Calculated properties

Sc2CuGe [P21/m] by DFT (r2SCAN) => electrons per atom (filled shells, Sc 3d) 1.8, band centre from the Fermi level (filled shells, Sc 3d) -1.83 eV, electrons per atom (filled shells, Cu 3d) 9.7, band centre from the Fermi level (filled shells, Cu 3d) -3.54 eV, electrons per atom (filled shells, Ge 4s) 1.5, band centre from the Fermi level (filled shells, Ge 4s) -8.96 eV
AuCuCaSr [Amm2] by DFT (r2SCAN) => electrons per atom (filled shells, Cu 3d) 9.9, band centre from the Fermi level (filled shells, Cu 3d) -2.81 eV, electrons per atom (filled shells, Au 5d) 9.8, band centre from the Fermi level (filled shells, Au 5d) -5.01 eV
C16H8Cl2N2O2S2 [P-1] by r2SCAN+rVV10 => electrons per atom (filled shells, N 2p) 3.3, band centre from the valence band top (filled shells, N 2p) -6.70 eV, electrons per atom (filled shells, S 3p) 3.7, band centre from the valence band top (filled shells, S 3p) -4.33 eV, electrons per atom (filled shells, Cl 3p) 5.1, band centre from the valence band top (filled shells, Cl 3p) -4.24 eV
CmPN3 [P21] by DFT (r2SCAN) => electrons per atom (filled shells, N 2p) 4.1, band centre from the Fermi level (filled shells, N 2p) -3.04 eV
Na2MnCO7P [P2_1/m] by r2SCAN+U => electrons per atom (filled shells, Mn 3d) 4.9, band centre from the valence band top (filled shells, Mn 3d) -3.80 eV, electrons per atom (filled shells, C 2p) 1.4, band centre from the valence band top (filled shells, C 2p) -6.39 eV, electrons per atom (filled shells, P 3p) 1.0, band centre from the valence band top (filled shells, P 3p) -6.02 eV
ZnAgMg [P-6m2] by DFT (r2SCAN) => electrons per atom (filled shells, Ag 4d) 9.9, band centre from the Fermi level (filled shells, Ag 4d) -5.39 eV, electrons per atom (filled shells, Zn 3d) 10, band centre from the Fermi level (filled shells, Zn 3d) -7.67 eV
TlSbB2O6 [Cc] by DFT (r2SCAN) => electrons per atom (filled shells, Sb 5p) 1.1, band centre from the valence band top (filled shells, Sb 5p) -5.61 eV, electrons per atom (filled shells, B 2p) 1.1, band centre from the valence band top (filled shells, B 2p) -5.06 eV, electrons per atom (filled shells, O 2p) 5.0, band centre from the valence band top (filled shells, O 2p) -3.01 eV
S4Br2O15 [P1] by r2SCAN+rVV10 => electrons per atom (filled shells, S 3p) 1.4, band centre from the valence band top (filled shells, S 3p) -5.92 eV, electrons per atom (filled shells, Br 4p) 3.6, band centre from the valence band top (filled shells, Br 4p) -3.91 eV, electrons per atom (filled shells, O 2p) 4.7, band centre from the valence band top (filled shells, O 2p) -2.82 eV
Sr2YCo2GaO7 [Ima2] by r2SCAN+U => electrons per atom (filled shells, Ga 4p) 0.8, band centre from the valence band top (filled shells, Ga 4p) -4.54 eV, electrons per atom (filled shells, O 2p) 5.2, band centre from the valence band top (filled shells, O 2p) -3.31 eV
SnBiSbO6 [P-31c] by DFT (r2SCAN) => electrons per atom (filled shells, Bi 6s) 1.8, band centre from the valence band top (filled shells, Bi 6s) -8.36 eV, electrons per atom (filled shells, Bi 6p) 1.2, band centre from the valence band top (filled shells, Bi 6p) -4.13 eV, electrons per atom (filled shells, Sn 5s) 0.6, band centre from the valence band top (filled shells, Sn 5s) -6.90 eV
GeVI4 [C2/m] by r2SCAN+U+rVV10 => electrons per atom (filled shells, Ge 4s) 2.0, band centre from the valence band top (filled shells, Ge 4s) -6.95 eV, electrons per atom (filled shells, Ge 4p) 1.9, electrons per atom (filled shells, V 3d) 3.7, band centre from the valence band top (filled shells, V 3d) -1.26 eV, electrons per atom (filled shells, I 5p) 5.3
NiIrAs6 [C2/m] by DFT (r2SCAN) => electrons per atom (filled shells, Ni 3d) 8.8, band centre from the Fermi level (filled shells, Ni 3d) -3.09 eV, electrons per atom (filled shells, Ir 5d) 7.9, band centre from the Fermi level (filled shells, Ir 5d) -3.89 eV, electrons per atom (filled shells, As 4s) 1.7, band centre from the Fermi level (filled shells, As 4s) -11.74 eV